When triclinic CuAg₃Si₂Se₆ in P1, triclinic is calculated with DFT-PBEsol, the volume of the unit cell is 277.1 Å³ and the number of formula units Z is 1.
When orthorhombic TiV₂NbSi₈ in Pmm2, orthorhombic is calculated with PET-OMat-S (machine-learned potential), the volume of the unit cell is 166.7 Å³, the number of formula units Z is 1 and the volume per atom is 13.90 Å³.
We ran vdW-DF-cx on L12 ScGa₃ and found that its volume of the unit cell is 68.20 Å³, its number of atoms in the cell is 4 and its volume per atom is 17.05 Å³.
We ran DFT (r2SCAN) on trigonal RbPtO₆I in P312, trigonal and found that its volume of the unit cell (Z = 1) is 149.4 Å³.
When cubic Gd₂MgTl in Fm-3m, cubic is calculated with DFT (r2SCAN), the volume of the unit cell is 440.2 Å³ and the number of atoms in the cell is 16.
We ran rVV10 on monoclinic Se₂Te in C2, monoclinic (remark: doubtful: it relaxed to a cell whose proportions differ from the given one's by over 8%) and found that its volume of the unit cell is 176.4 Å³ and its number of atoms in the cell is 6.
We ran PET-OMAD-S (machine-learned potential) on TiZrAl4 in F-43m and found that its volume of the unit cell is 396.8 Å³ and its number of formula units Z is 4.
We ran SevenNet-l3i5 (machine-learned potential) on trigonal Hg₂Mg₄Se₅Te in P3m1, trigonal and found that its volume of the unit cell (12 atoms) is 352.2 Å³.
When tetragonal ScTaO₄ in P-4m2, tetragonal is calculated with DFT-PBE, the volume of the unit cell is 64.90 Å³ and the number of atoms in the cell is 6.
When BaPtGa3 in I4mm is calculated with AM05, the volume of the unit cell (Z = 2) is 212.7 Å³.
When Y2AlBN4 in Cm is calculated with DFT-PBE, the volume of the unit cell is 214.4 Å³, the number of atoms in the cell is 16 and the volume per atom is 13.40 Å³.
When orthorhombic SrTiSi₂O₇ in Cmcm, orthorhombic is calculated with DFT (r2SCAN), the volume of the unit cell (44 atoms) is 548.2 Å³.
When cubic Li₂O in Fm-3m, cubic is calculated with revPBE+D3, the volume of the unit cell is 89.88 Å³, the number of atoms in the cell is 12 and the volume per atom is 7.490 Å³.
When orthorhombic Pb₂GaNbO₆ in Amm2, orthorhombic is calculated with MACE-MPA-0 (machine-learned potential), the volume of the unit cell (Z = 2) is 272.0 Å³.
When cubic WRh₃ in Pm-3m, cubic is calculated with DFT (r2SCAN), the volume of the unit cell is 56.33 Å³ and the number of atoms in the cell is 4.
We ran PET-OMat-S (machine-learned potential) on VSi in F-43m and found that its volume of the unit cell is 170.4 Å³, its number of atoms in the cell is 8 and its volume per atom is 21.30 Å³.
When zinc-blende CdS is calculated with DFT-PBEsol, the volume of the unit cell is 197.8 Å³ and the number of formula units Z is 4.
When tetragonal LaY₄Al in P4/mmm, tetragonal is calculated with DFT (r2SCAN), the volume of the unit cell is 186.5 Å³, the number of formula units Z is 1 and the volume per atom is 31.09 Å³.
We ran DFT (r2SCAN) on tetragonal TaMn₂Pt₉ in P4/mmm, tetragonal and found that its volume of the unit cell (12 atoms) is 183.0 Å³ and its volume per atom is 15.25 Å³.
We ran r2SCAN+D3(BJ)-ATM on monoclinic Ba₄SiGeS₄Se₄ in Pm, monoclinic and found that its volume of the unit cell (14 atoms) is 403.3 Å³ and its volume per atom is 28.81 Å³.
We ran DFT (r2SCAN) on orthorhombic UTaC₂ in Pnma, orthorhombic and found that its volume of the unit cell (Z = 4) is 213.6 Å³ and its volume per atom is 13.35 Å³.
When triclinic Fe₁₁O₁₂ in P-1, triclinic is calculated with r2SCAN+U, the volume of the unit cell is 237.6 Å³, the number of atoms in the cell is 23 and the volume per atom is 10.33 Å³.
We ran DFT-PBEsol on monoclinic NiGeTe in P2₁/c, monoclinic and found that its volume of the unit cell is 222.8 Å³ and its number of atoms in the cell is 12.
When cubic CsNbCl₆ in F-43m, cubic is calculated with PET-OMat-S (machine-learned potential), the volume of the unit cell is 1208 Å³ and the number of formula units Z is 4.